We ran r2SCAN on Ca<sub>3</sub>AgAu<sub>2</sub> intermetallic (space group P4/mmm, #123) (remark: metallic, and in good metals electrons carry most of the heat) and found that its bulk/shear modulus ratio is 2.57, its longitudinal elastic wave velocity (v<sub>l</sub>) is 3.24 km s⁻¹, its transverse speed of sound is 1.64 km s⁻¹, its average sound velocity is 1.84 km s⁻¹, its Debye temperature is 190 K and its κ<sub>ph</sub>,min is 0.44 W m⁻¹ K⁻¹.
We ran r2SCANh on GaLiSSe (space group I2<sub>1</sub>2<sub>1</sub>2<sub>1</sub>, #24) ((010)-plane biaxial strain: -2%) and found that its calculated smallest valence-to-conduction band gap at the same k-point is 3.850 eV, its strain energy is 3.885 meV per atom and its mean biaxial stress (tension positive) is -1.485 GPa.
When the hafnium tin sulfide Hf<sub>2</sub>SnS<sub>6</sub> (space group P-3m1, #164) is calculated with r2SCAN+D3(BJ), the cell volume per atom is 22.6 Å3/atom.
When S<sub>4</sub>Se<sub>2</sub>Sn<sub>2</sub>Zr (space group Cm, #8) is calculated with HSE06+D3(BJ), the lowest q = 0 optical phonon frequency ν<sub>opt</sub> (minus sign if imaginary) is 41.01 cm⁻¹.
When the lanthanum titanium aluminum carbide LaTi<sub>2</sub>AlC (space group P4/mmm, #123) is calculated with PBEsol, the lowest q = 0 optical phonon frequency ν<sub>opt</sub> (minus sign if imaginary) is -158.3 cm⁻¹.
We ran r2SCAN+U on BaFe4O7 (space group P63/m) and found that its single-axis rms displacement u<sub>rms</sub> (Ba, 298 K) is 0.092 Å, its single-axis rms displacement u<sub>rms</sub> (Fe, 298 K) is 0.069 Å and its single-axis rms displacement u<sub>rms</sub> (O, 298 K) is 0.086 Å.
We ran r2SCAN on a neutral scandium vacancy (VSc) (site 2 of 4) in yttrium scandium nitride YScN<sub>2</sub> (space group R3m, #160) (simulation box of 48 atoms) (remark: doubtful: the moment doesn't fit the electron count, so bands are partly filled on this k-mesh) and found that its total spin magnetic moment of the cell is 2.133 μ_B and its maximum local spin moment is 0.284 μ_B.
We ran r2SCAN+rVV10 on amorphous Al<sub>2</sub>O<sub>3</sub>-HfO<sub>2</sub>-MgO (29.8 mol% MgO and 24.2 mol% Al<sub>2</sub>O<sub>3</sub>, balance HfO<sub>2</sub>) (remark: a learned potential made the glass) and found that its density is 6.11 g/cm³.
When C11H13CuN5O4 (space group P-1) is calculated with r2SCAN+rVV10, the elastic stiffness C44 is 14.3 GPa, the elastic stiffness C55 is 13.0 GPa, the elastic stiffness C66 is 12.3 GPa, the elastic stiffness C14 is 2.0 GPa, the elastic stiffness C15 is 10.2 GPa and the elastic stiffness C16 is 8.4 GPa.
When L10 MnPt is calculated with HSE06 (remark: doubtful: the run may have ended in a false, metastable or unconverged electronic or spin state), the mean density of states in a window of roughly ±0.4 eV centred on E<sub>F</sub> is 0.267 states/eV per atom.
We ran the RPA on formation and cohesion (on r2SCAN's orbitals) on As<sub>4</sub>Si<sub>3</sub> (space group P-43m, #215) and found that its RPA formation energy is -0.04 eV/atom.
We ran r2SCAN on Sr3Zn2In3 (space group Cmcm) and found that its bulk modulus B<sub>0</sub> is 37 GPa.